Calculated properties

## intermetallic RuCoNi2(11-20) surface in No. 187, t_film = 5.1 Å
PBEsol+DMFT results
calculated bandgap: 0.00 eV

## layered hexagonal MgMoN2
DFT (LDA) results
calculated bandgap: 0.75 eV

## intermetallic Hf2V3Ag in No. 166
HSEsol+SOC results
calculated bandgap: 0.00 eV

## hafnium nickel germanide (HfNiGe) in No. 216, (110) surface plane, t_film = 12.3 Å
HSE03 results
calculated bandgap: 0.26 eV

## MgIn2Se2Te2 in No. 5
DFT (LDA) results
calculated bandgap: 0.92 eV

## BaCa3Se4 in Cmmm
DSH results
calculated bandgap: 3.49 eV

## intermetallic Fe3CoMn2 in No. 12, ε_biax = +1.6% in the (001) plane
HSEsol results
calculated bandgap: 0.00 eV

## La2SiO5 in No. 15, +3% biaxial strain parallel to (001), zero out-of-plane strain
DFT-HSE06 results
calculated bandgap: 5.49 eV
experimental value: La2SiO5 (P21/c): optical gap 4.94 eV (undoped, indirect Tauc plot, diffuse reflectance)